According to DFT (r2SCAN), EuOF in R-3m has a largest spin magnetic moment in an atom-centered sphere of 5.96 μB.
At the r2SCAN + SOC level, electrons in Ag3TaS4 in P-43m shows a Seebeck coefficient α for a doping density of 1e+18/cm³ at 600 K of -660 μV/K, a Seebeck coefficient α for a doping density of 1e+19/cm³ at 600 K of -463 μV/K, a Seebeck coefficient α for a doping density of 1e+20/cm³ at 600 K of -278 μV/K and a Seebeck coefficient α for a doping density of 1e+21/cm³ at 600 K of -112 μV/K.
At the hybrid DFT (HSE06) level, the (111) surface of GdPtSb in F-43m (ending in Sb over Pt, from the bulk band edges) shows a surface ionization energy of 5.07 eV.
According to r2SCAN+U, NiRhO₄ in Cmmm, no. 65 has a worst-axis resistivity scaling figure of merit ρ0 × λ of 28.7 ×10⁻¹⁶ Ω m² and a degree of spin polarization of the current of 22 %.
According to DFT (r2SCAN), MgAg₄Ga₂ in Fddd, no. 70 has a formation energy of -0.02 eV/atom.
At the r2SCAN+rVV10 level, Hf₂TiS₆ in C2/m, no. 12 shows a hole density-of-states effective mass of 2.8 m0, an effective DOS Nv (T = 300 K) of 1.2e+20 cm^-3 and a VB1–VB2 splitting of 0.00 eV.
At the DFT (r2SCAN) level, Fe2CuAl2 in R-3m shows a DOS at the Fermi level of 0.37 per eV per atom.
According to r2SCAN+rVV10, Ag₂Te₃ in R-3m, no. 166 has an imaginary part of the interband dielectric function at 3 eV of 4.8 and an imaginary part of the interband dielectric function at 5 eV of 4.9.
According to r2SCAN+rVV10, Cu2MgSnTe4 in I-4 has a mean Bader charge on copper atoms of 0.22 e, a mean Bader charge on magnesium atoms of 1.59 e, a mean Bader charge on tin atoms of 0.77 e and a mean Bader charge on tellurium atoms of -0.70 e.
At the DFT (r2SCAN) level, Sr₃LaPt₂ in C2/m, no. 12 shows a cell volume per atom of 36.2 Å³ per atom.
At the DFT (r2SCAN) level, the dilute limit of Sc doping in Mn₃Sn₂ in Pnma, no. 62 (remark: it replaces Mn; with a chemical potential of -0.1 eV for the replaced atom) shows an enthalpy of solution from the pure element of -0.69 eV.
According to DFT (r2SCAN), tetragonal scheelite BiVO4 in I41/a has a mean Bader basin volume V_Bader of Bi of 16.2 Å3, a mean Bader basin volume V_Bader of V of 7.1 Å3 and a mean Bader basin volume V_Bader of O of 13.2 Å3.
According to DFT (r2SCAN), Y₂Co₂Ge₃ in Cmcm, no. 63 has a DOS at the Fermi level of 0.29 per eV per atom.
At the DFT (r2SCAN) level, La₂LuZr₄S₁₀ in C2/m, no. 12 shows a theoretical band-gap energy of 0.00 eV.
At the DFT (r2SCAN) level, K₂ZnSb(SH)S₃ in P-1, no. 2 shows an elastic constant C11 of 58.4 GPa, an elastic constant C12 of 11.2 GPa, an elastic constant C13 of 9.8 GPa, an elastic constant C22 of 36.7 GPa, an elastic constant C23 of 11.3 GPa and an elastic constant C33 of 42.3 GPa.
According to DFT (r2SCAN), the (100) face of Zn₂Sn₂AsP₃ in C2, no. 5 has a specific surface energy of 0.81 J m⁻².